First-principles data

[DFT (r2SCAN)] MoMgCa2H6 (space group #225): E_f = -0.38 eV atom⁻¹
[DFT (r2SCAN)] CoMnLaGe2 (space group #119), (103) face, Mn-terminated, with Ge beneath: electron work function = 3.57 eV
[DFT-PBEsol] zvyagintsevite (PbPd3): crystal density = 13.29 g/cm³, energy above the lowest-energy combination of other phases = -70 meV atom⁻¹, density of states at the Fermi energy = 0.20 per eV per atom [experiment: density = 13.32 g/cm³ (synthetic)]
[DFT-PBEsol] In5Br4I (space group C2/m), +2.4% shear strain between [001] and [010]: E_strained − E_unstrained = 0.836 meV atom⁻¹, σ_shear = 0.345 GPa
[DFT (r2SCAN)] K3(AsF6)Cl2 (space group C2/m): magnitude of C_Q(Cl) = 4.71 MHz, highest ν_NQR(Cl) = 2.37 MHz
[r²SCAN with HSE06 band edges] lead zirconate titanate 50/50 (space group #99), Co-for-Zr substitution (remark: further charges may be stable): zero-phonon line (ZPL) for electron capture at q = -1 = 1.76 eV, reorganization energy for electron capture by the q = -1 defect = 1.00 eV, ⟨ħω⟩ (e⁻ capture, initial q = -1) = 64 meV, classical CC-diagram barrier to nonradiative electron trapping by a defect of charge -1 = 0.14 eV, emission maximum assuming radiative electron capture by a center of charge -1 = 0.76 eV, spectral width of the emission at T = 300 K (e⁻ capture, initial q = -1) = 0.65 eV
[DFT (r2SCAN)] AlCdCuS3 (space group #8), absolute temperature 300 K: single-grain lattice thermal conductivity κ_l (a axis, 100 nm grain) = 2.0 W/mK, κ_L along b in a single 100 nm grain = 3.8 W/mK, lattice thermal conductivity along the c axis within a single 100 nm grain = 1.9 W/mK
[r²SCAN+rVV10] orthorhombic germanium monosulfide (001)/monoclinic Ag2ZnSiO4 (010) interface: work of separation (WoS) = 0.86 J m-2, d_min (film–substrate) = 1.85 Å, interface dipole (ID) = -0.48 eV
[DFT (r2SCAN)] Cr32N3 (space group #10): calculated band gap = 0.00 eV
[DFT (r2SCAN)] SnSbBS4 (space group P21) (remark: signs depend on the cell's orientation): nonlinear optical coefficient d16 = 6.06 pm/V, nonlinear optical coefficient d23 = -1.64 pm/V, nonlinear optical coefficient d22 = 1.57 pm/V, nonlinear optical coefficient d14 = 1.22 pm/V
[DFT (r2SCAN)] Ho2C2Te (space group #15): modulus of rigidity (G) = 41 GPa, tensile modulus = 105 GPa
[r²SCAN with spin–orbit coupling] IrKRb2F6 (space group #225): r²SCAN energy gap with spin-orbit interaction = 2.83 eV
[DFT (r2SCAN)] Al6N5P (space group #157), under biaxial strain of -2.4% in the (0001) plane: wavenumber of the lowest-lying optical phonon at the Brillouin zone centre (negative if imaginary) = 205.9 cm⁻¹, mean κ_lat (T = 300 K) = 97.68 W/mK, lattice contribution to the thermal conductivity normal to the c axis at 300 K = 95.93 W/mK, lattice thermal conductivity in the c direction at 300 K = 101.2 W/mK, mean κ_lat of the monoisotopic crystal at T = 300 K = 97.73 W/mK
[DFT (r2SCAN)] Ag3Ca2AsO6 (space group #12): ΔE_hull = 62 meV atom⁻¹, energy of cohesion = 4.34 eV atom⁻¹, crystal density = 5.50 g/cm³
[DFT (r2SCAN)] Y4NiPd (space group C2/c): ħω_p = 2.15 eV, root-mean-square Fermi velocity = 2.08 ×10⁵ m/s, product of resistivity and mean free path = 24.2 ×10⁻¹⁶ Ω m², minimum plasma frequency = 1.87 eV, largest intraband plasma frequency = 2.45 eV, ρ_0λ along the best axis = 18.6 ×10⁻¹⁶ Ω m²
[DFT (r2SCAN)] Hf2Zr5TaON7 (space group P1), far pair: density of states within about 0.4 eV of the Fermi energy = 0.304 states/eV per atom
[DFT (r2SCAN)] RuCu5O4 (space group #47): crystal density = 5.01 g/cm³, energy above the lowest-energy combination of other phases = 247 meV atom⁻¹, energy of cohesion = 4.13 eV atom⁻¹, density of states at the Fermi energy = 0.20 per eV per atom
[hybrid DFT (HSE06)] Bi2DyNa3S6 (space group #12) (remark: 4f levels left out): calculated band gap = 2.77 eV
[r²SCAN+rVV10] C12H8Cl2N4Ni (space group #43): net magnetization = 0.07 μB per atom
[HSE06+D3(BJ)] titanium tritelluride (space group #11): atomic volume = 24.6 A^3/atom
[DFT (r2SCAN)] Bi2Ca2O5 (space group #2): E_f = -2.17 eV atom⁻¹
[DFT (r2SCAN)] Na3U2TaN6 (space group C2/m): m_h* along c = 7.8 mₑ
[r²SCAN+rVV10] CuRb4CsSb2 (space group #166): V_zz(Cs) = -0.166 ×10²¹ V/m², quadrupole asymmetry parameter for cesium = 0.00, magnitude of C_Q(Cs) = 0.014 MHz, highest ν_NQR(Cs) = 0.003 MHz, V_zz(Cu) = -8.19 ×10²¹ V/m², quadrupole asymmetry parameter for copper = 0.00
[DFT-PBEsol] MnTi3 (space group #71), under an applied pressure of 1.5 GPa: atomic volume = 14.5 A^3/atom
[optPBE-vdW] Mo2Hf3TiC3 (space group #156), cell parameters taken from TiNb3Mo2C3: calculated band gap = 0.00 eV
[r²SCAN+rVV10] rhombohedral yttrium oxyfluoride (01-12)/rhombohedral aluminum carbide (0001) interface, coincidence cell 2: work of separation (WoS) = 0.669 J m-2, d_min (film–substrate) = 1.91 Å, interface dipole (ID) = -0.735 eV
[DFT (r2SCAN)] O substituting for N at the Pt(311)/GaN(10-10) interface, sheet concentration of 2.02×10¹⁴ atoms/cm² (remark: a lone dopant may differ; an idealized interface; this method failed its lab check on Si and Ge): Δφ_Bn, doped minus clean interface = -0.52 eV
[DFT (r2SCAN)] PdMoZr2 (space group #123): volume-normalised absorption cross-section of a small spherical particle in water over 400–700 nm = 12 μm²/μm³, volume-normalised absorption cross-section of a small spherical particle in water over 700–1350 nm = 4.6 μm²/μm³
[MACE-MPA-0 (machine-learned potential)] Nb5B6 (space group #65), under biaxial strain of -0.5% in the (001) plane: atomic volume = 10.9 A^3/atom
[DFT (r2SCAN)] aluminium selenite (space group #176), absolute temperature 600 K: median group velocity of heat-carrying phonons along the direction of highest thermal conductivity = 2.9 km s⁻¹, median relaxation time of heat-carrying phonons along the highest-κ direction = 5.2 ps
[r²SCAN+U] Fe2MnPb8F24 (space group #14): V_zz(Mn) = -2.99 ×10²¹ V/m², quadrupole asymmetry parameter for manganese = 0.71, magnitude of C_Q(Mn) = 23.9 MHz, highest ν_NQR(Mn) = 6.63 MHz, V_zz(Fe) = -1.48 ×10²¹ V/m², quadrupole asymmetry parameter for iron = 0.44
[r²SCAN+rVV10] C10H22N2O (space group #15): occupation n_2p per C atom = 3.0, centre of gravity of the occupied C 2p states with respect to the top of the valence band = -4.65 eV, occupation n_1s per H atom = 0.7, centre of gravity of the occupied H 1s states with respect to the top of the valence band = -5.08 eV, occupation n_2p per O atom = 5.1, centre of gravity of the occupied O 2p states with respect to the top of the valence band = -3.24 eV